First-principles data

orthorhombic Ca1 La1 Si2 (space group No. 26); SOGGA; average volume per atom 23.7 A^3/atom
monoclinic Cr1 F5 Sc1 (space group No. 14); r²SCAN+U shifted to the HSE06 gap; n_∞ 1.48; optical dielectric constant 2.18; n at 589 nm 1.49; Δn (long-wavelength limit) 0.022; birefringence at 589 nm 0.024; V-number 57
ZrSe2 on Mo0.25W0.75Te2; r²SCAN+rVV10 (remark: unreliable, as it has next to no gap); interlayer binding energy per unit area 15.82 meV/Å^2; d_int 3.609 angstrom; potential step due to the interface dipole 0.221 eV
In3Hf/a-HfO2 gate stack; r²SCAN with HSE06 band edges (remark: a learned potential made the glass; doubtful); hole Schottky barrier 3.99 eV
cubic Eu1 F6 In1 (space group No. 225); DFT (r2SCAN); mean Bader atomic volume of europium 15.6 Å^3; mean Bader atomic volume of indium 11.1 Å^3; mean Bader atomic volume of fluorine 17.7 Å^3
tetragonal Au3 Zr2 (space group No. 129); DFT (r2SCAN); μ_0M 0.030 T; spin polarization P at the Fermi energy 19 %
orthorhombic O7 V3 Zn1 (space group No. 62); r²SCAN+U; elastic modulus c44 38.0 GPa; elastic modulus c55 37.6 GPa; elastic modulus c66 15.8 GPa
GaAl3N4 (space group Cm), electrons; PBEsol on HSE06 bands; highest phonon energy ħω_max 110 meV
triclinic Al11 Cr4 (space group No. 2), (100) surface, terminated by half a layer of Al, with Al and 2 Al beneath; DFT (r2SCAN); work function 4.28 eV
orthorhombic MnSb2S4; DFT (r2SCAN); hull distance 12 meV per atom; atomization energy per atom 3.40 eV per atom; calculated density 4.38 g/cm3; ΔE_f with SOC -0.518 eV per atom; vs expt.: density 4.512 g/cm³ (single crystal, 295 K, X-ray density, single-crystal X-ray diffraction)
trigonal Cd1 Te2 Zn1 (space group No. 156); HISS; theoretical lowest direct band-gap energy E_dir 1.996 eV
Y8RuAg2 (space group C2/m); DFT (r2SCAN); V_zz(Ru) -6.88 ×10²¹ V/m²; Ru quadrupolar asymmetry parameter η_Q 0.30; magnitude of the Ru quadrupole coupling constant 76.5 MHz; maximum ruthenium nuclear quadrupole resonance (NQR) frequency 22.6 MHz; V_zz(Ag) -8.65 ×10²¹ V/m²; Ag quadrupolar asymmetry parameter η_Q 0.36
monoclinic O4 W1 Zn2 (space group No. 15), tungsten-site rhenium; r²SCAN with HSE06 band edges; (3−/2−) defect level above the top of the valence band 1.57 eV
orthorhombic Mo1 Pd1 Rh2 (space group No. 59); DFT (r2SCAN); elastic modulus c11 482 GPa; elastic modulus c12 176 GPa; elastic modulus c13 192 GPa; elastic modulus c22 428 GPa; elastic modulus c23 191 GPa; elastic modulus c33 421 GPa
tetragonal In1 O8 P2 Sc1 (space group No. 119); DFT (r2SCAN); average phonon frequency of the Sc atoms 274 1/cm; average phonon frequency of the In atoms 170 1/cm; average phonon frequency of the P atoms 644 1/cm; average phonon frequency of the O atoms 519 1/cm
trigonal As6 Ca5 Lu1 Sr3 (space group No. 157), middle impurity pair; DFT-PBEsol; defect–defect interaction energy (negative if attractive) 0.120 eV